* Ag₂GaNbO₂(AsO₄)₂ (Pna2₁, no. 33): r²SCAN+rVV10 magnetic moment per formula unit 0.00 μB
* intermetallic Mg₄Co₂In₅ (P2/m, no. 10): r2SCAN meta-GGA magnetic moment per formula unit 0.00 μB